Calculated properties

Q: What does PET-MAD, harmonic, at constant volume, on a structure that the potential relaxed and DFT didn't give for Ba3HfSe5 (C2/c)?
A: The harmonic heat capacity at 298 K by a learned potential is 218.7 J/(mol K).

Q: What does PBEsol+DMFT give for WMoRh2 (Pmm2)?
A: The electronic heat capacity coefficient γ is 7.608 mJ/(mol K²).

Q: What does DFT (r2SCAN) give for CaPd4Ag2 (I4/mmm)?
A: The energy above hull is 70 meV/atom, the cohesive energy is 3.75 eV/atom, the states at Fermi level is 0.30 per eV per atom, the unenhanced Sommerfeld coefficient is 4.97 mJ/(mol K²) and the density is 9.13 g/cm³.

Task: estimate the r2SCAN+rVV10 result for PuAg2Na2Te4 (C2/m).
Answer: energy above hull 18 meV/atom, cohesive energy 3.30 eV/atom, states at Fermi level 0.30 per eV per atom, unenhanced Sommerfeld coefficient 6.48 mJ/(mol K²), density 6.64 g/cm³ and formation energy with spin-orbit coupling -0.820 eV/atom

Q: What does PBEsol+DMFT give for Ir4Ag2Ni (Cm)?
A: The electronic heat capacity coefficient γ is 21.427 mJ/(mol K²).

Q: What does PBEsol+DMFT give for PtSn2VS8 (P2/m)?
A: The electronic heat capacity coefficient γ is 24.97 mJ/(mol K²).

Task: estimate the DFT (r2SCAN) result for AlAgMg (Imma).
Answer: energy above hull 15 meV/atom, cohesive energy 2.86 eV/atom, states at Fermi level 0.21 per eV per atom, unenhanced Sommerfeld coefficient 1.50 mJ/(mol K²) and density 4.88 g/cm³

Q: What does PBEsol+DMFT give for the (101) surface of NdFe2Si2 (I4/mmm) (7.3 Å film)?
A: The electronic heat capacity coefficient γ is 47.650 mJ/(mol K²).